compound; symmetry; theory; result
FeAsTe; P21/c; LDA+U; "unit cell volume 206.0 Å³; number of atoms in the cell 12"
ZnAlN; R3m; r2SCAN; volume of the conventional unit cell (hexagonal axes, 36 atoms) 454.3 Å³
ZrRhAl2; Cmcm; r2SCAN; "unit-cell volume 269.3 Å³; number of formula units Z 4; volume per atom 16.83 Å³"
Rb2HgTe2; Ibam; r2SCAN+rVV10; "unit-cell volume (20 atoms) 819.0 Å³; volume per atom 40.95 Å³"
Lu4CNO2; I4/mmm; r2SCAN; "cell volume 213.3 Å³; number of atoms in the cell 16"
GeO2; Fm-3m; MACE-MPA-0 (machine-learned potential); "unit cell volume 111.9 Å³; number of atoms in the cell 12; volume per atom 9.328 Å³"
CsYZnSe3; Cmcm; r2SCAN; "unit-cell volume 733.0 Å³; number of formula units Z 4"
In3Ga2As2Bi3; R3m; SevenNet-0 (machine-learned potential); "volume of the unit cell (hexagonal axes, Z = 3) 991.3 Å³; volume per atom 33.04 Å³"
Li3Al5; P2/m; PBEsol; "unit cell volume (8 atoms) 128.6 Å³; volume per atom 16.08 Å³"
Ga6P3Sb2As; C2; r2SCAN; unit-cell volume (24 atoms) 559.5 Å³
ZnGa2S4; P-42m; MACE-MPA-0 (machine-learned potential); cell volume V (7 atoms) 151.1 Å³
Ca2LuCoO5; Ima2; PBE+U; unit-cell volume (36 atoms) 501.8 Å³
Fe2BeGa; I4/mmm; r2SCAN; "conventional cell volume (Z = 2) 91.36 Å³; volume per atom 11.42 Å³"
TiNb2CN2; P-6m2; SevenNet-l3i5 (machine-learned potential); "unit-cell volume 66.96 Å³; number of formula units Z 1"
Rb3Lu3Te2S4; P-3m1; r2SCAN+rVV10; "cell volume V 345.1 Å³; number of atoms in the cell 12"
ThSnF8; Pmm2; r2SCAN+rVV10; "unit-cell volume 150.7 Å³; number of formula units Z 1"
Mg3NiSb; R3m; r2SCAN+rVV10; unit cell volume (hexagonal axes, 210 atoms) 4473 Å³
CoSn2; Fm-3m; SevenNet-0 (machine-learned potential); unit cell volume (Z = 4) 242.5 Å³
alpha-PdSn2; -; OFR2; "unit cell volume (Z = 16) 1030 Å³; volume per atom 21.46 Å³"
AuGaSe2; R-3m; HSE06; "unit-cell volume (hexagonal axes, Z = 3) 286.4 Å³; volume per atom 23.87 Å³"
Zr8Sn3SiGe4; Cm; PET-OMat-S (machine-learned potential); "cell volume 655.8 Å³; number of atoms in the cell 32"
wurtzite Ge0.5Si0.5; P63mc; HSE06; "volume of the conventional unit cell 85.48 Å³; number of atoms in the cell 4"
wurtzite InAs; P63mc; PET-OMat-S+D3(BJ) (machine-learned potential); "unit cell volume 114.4 Å³; number of formula units Z 2"
TiPt3S6Te2; P3m1; BEEF-vdW; cell volume V (Z = 1) 264.6 Å³